Simulation summary

## Ba2Ag2SeSF2 (P4mm)
DFT (r2SCAN) results
field gradient Vzz (Ag): 1.01 ×10²¹ V/m²
field gradient's asymmetry (Ag): 0.22
field gradient Vzz (Se): 7.68 ×10²¹ V/m²
field gradient's asymmetry (Se): 0.00
field gradient Vzz (S): 1.59 ×10²¹ V/m²
field gradient's asymmetry (S): 0.00

## Ti3TaRu4 (P4/mmm)
DFT (r2SCAN) results
volume: 14.7 Å³/atom